{"formula": "Na4USe5", "sg": "I4/m, no. 87", "xc": "r2SCAN+rVV10", "mean atomic volume [A^3/atom]": 24.6}
{"formula": "Pb3SeSI2", "sg": "Cm, no. 8", "case": "1 + 1 superlattice", "xc": "PET-MAD-S 1.6 (machine-learned potential)", "E_form [eV atom⁻¹]": -0.79}
{"formula": "Pt5Cd", "sg": "P4/mmm", "xc": "optB88-vdW", "density of states N(E) averaged over approximately EF ± 0.2 eV [states/eV per atom]": 1.357}
{"formula": "Ba6Co25S27", "sg": "P-1, no. 2", "xc": "DFT (r2SCAN)", "elastic tensor component C24 [GPa]": -0.5, "elastic tensor component C25 [GPa]": 0.0, "elastic tensor component C26 [GPa]": -2.7, "elastic tensor component C34 [GPa]": -0.5, "elastic tensor component C35 [GPa]": -2.1, "elastic tensor component C36 [GPa]": -0.3}